Calculated properties

compound  space group  theory  remark  result
Na3LaI3Br3  R3  r²SCAN+rVV10  -  conventional cell volume (hexagonal axes, Z = 3) 1060 Å³
MoGa2SbO8  Cmmm  DFT (r2SCAN)  not the ground state  conventional cell volume (Z = 2) 256.8 Å³
Mn4FeRu3Ni4Al4  P-43m  MACE-MPA-0 (machine-learned potential)  -  conventional cell volume 203.3 Å³; number of formula units Z 1
Zr2Ti2PdAu  I-4m2  hybrid DFT (HSE06)  -  conventional cell volume (Z = 4) 445.8 Å³